## Li2ZrBi2 (P-3m1)
r2SCAN results
unit cell volume (5 atoms): 123.2 Å³

## CdAsSe3 (R-3)
r²SCAN+D3(BJ) results
unit cell volume (hexagonal axes, Z = 6): 772.5 Å³

## simple cubic elemental bismuth
PET-MAD-S 1.6 (machine-learned potential) results
unit cell volume (1 atom): 34.46 Å³

## ZnBe2O3 (Cmc21)
r2SCAN results
unit cell volume (24 atoms): 197.5 Å³

## NiMoH6 (R-3m)
HSE06 results
unit cell volume (hexagonal axes): 134.4 Å³
number of formula units Z: 3
volume per atom: 5.599 Å³

## Mg2Nb2O7 (C2/m)
PBEsol results
unit cell volume: 295.6 Å³
number of atoms in the cell: 22

## NbWMo2Se8 (Imm2)
PBE+D3(BJ) results
unit cell volume (Z = 2): 481.0 Å³
volume per atom: 20.04 Å³

## MgSnGe2Cl8 (P-1)
r²SCAN+rVV10 results
unit cell volume (12 atoms): 316.3 Å³

## NbZrSiO6 (P3m1)
PBE results
unit cell volume (9 atoms): 89.98 Å³

## Mg3RhCu2 (P-3m1)
PBEsol results
unit cell volume (Z = 1): 89.24 Å³

## Pd5GaP (P4/mmm)
r2SCAN results
unit cell volume (7 atoms): 103.2 Å³
volume per atom: 14.75 Å³

## CdZn4Se5 (I-4m2)
optB88-vdW results
unit cell volume: 499.8 Å³
number of formula units Z: 2